First-principles data

Y8FeAg2 (space group C2/m) was studied in r²SCAN, where its Y 4d partial density of states at the Fermi level per eV per Y atom equals 0.71, its Fe 3d partial density of states at the Fermi level per eV per Fe atom equals 0.35 and its Ag 4d partial density of states at the Fermi level per eV per Ag atom equals 0.046. Ti3Cu4Ga2 (space group C2/m) was studied in r²SCAN, where its Ti 3d partial density of states at the Fermi level per eV per Ti atom equals 0.85, its Cu 3d partial density of states at the Fermi level per eV per Cu atom equals 0.13, its Ga 4s partial density of states at the Fermi level per eV per Ga atom equals 0.027 and its Ga 4p partial density of states at the Fermi level per eV per Ga atom equals 0.36. Ta2NbMo5 (space group I4/mmm) was studied in r²SCAN, where its Ta 5d partial density of states at the Fermi level per eV per Ta atom equals 0.33, its Nb 4d partial density of states at the Fermi level per eV per Nb atom equals 0.31 and its Mo 4d partial density of states at the Fermi level per eV per Mo atom equals 0.46. Sc2Mo3Si4 (space group Pnma) was studied in r²SCAN, where its Sc 3d partial density of states at the Fermi level per eV per Sc atom equals 0.25, its Mo 4d partial density of states at the Fermi level per eV per Mo atom equals 0.48 and its Si 3p partial density of states at the Fermi level per eV per Si atom equals 0.054.